Simulation summary

Within HSE, hexagonal ZnTe (#181) is found to have a unit cell volume (6 atoms) of 156.3 Å³.

orthorhombic Co$_{2}$Ni$_{3}$Si$_{10}$ (#71) was studied in GFN1-xTB (tight binding), where its unit cell volume equals 428.9 Å³, its number of formula units Z equals 2 and its volume per atom equals 14.30 Å³.